Within PBEsol, Ba2GeNAs [#11] (remark: without LO-TO splitting) is found to have a maximum zone-center phonon frequency (no LO-TO splitting) of 650 cm⁻¹.

Within PET-OMat-S (machine-learned potential), Zn3Cd2MgTe6 [#25] (remark: without LO-TO splitting) is found to have a maximum zone-center phonon frequency (no LO-TO splitting) of 276 cm⁻¹.

MgTl2SeSTe2 [P1] was studied in r2SCAN (remark: without LO-TO splitting), where its maximum zone-center phonon frequency (no LO-TO splitting) equals 318 cm⁻¹.

Within r2SCAN, GaZnIrTi [#216] (remark: has imaginary modes; without LO-TO splitting) is found to have a maximum zone-center phonon frequency (no LO-TO splitting) of 257 cm⁻¹.

Within r2SCAN, AlAuAg2F6 [#12] (remark: without LO-TO splitting) is found to have a maximum zone-center phonon frequency (no LO-TO splitting) of 601 cm⁻¹.

Ni2YCa [#123] (with the lattice vectors of CaYPt2) was studied in PET-OMat-S (machine-learned potential) (remark: without LO-TO splitting), where its maximum zone-center phonon frequency (no LO-TO splitting) equals 186 cm⁻¹.

Within PBEsol, MnP-type vanadium monosulfide (remark: without LO-TO splitting) is found to have a maximum zone-center phonon frequency (no LO-TO splitting) of 412 cm⁻¹.

ZrAu6Al [P4/mmm] was studied in EAM (force field) (remark: doubtful: it relaxed to a cell whose proportions differ from the given one's by over 8%; without LO-TO splitting), where its maximum zone-center phonon frequency (no LO-TO splitting) equals 198 cm⁻¹.

Within HSE06, Ti2Zr2GeSi [#99] (+2% equibiaxial strain in (001)) (remark: without LO-TO splitting) is found to have a maximum zone-center phonon frequency (no LO-TO splitting) of 345 cm⁻¹.

ZnSrOTe [#186] (-1.5% equibiaxial strain in (10-10)) was studied in r2SCAN (remark: without LO-TO splitting), where its maximum zone-center phonon frequency (no LO-TO splitting) equals 592 cm⁻¹.

Within GFN1-xTB (tight binding), In4AlN5 [Imm2] (+2.4% uniaxial strain along [010], other dimensions held) (remark: without LO-TO splitting) is found to have a maximum zone-center phonon frequency (no LO-TO splitting) of 460 cm⁻¹.

Within r2SCAN, HfFe5 [Cmmm] (remark: without LO-TO splitting) is found to have a maximum zone-center phonon frequency (no LO-TO splitting) of 265 cm⁻¹.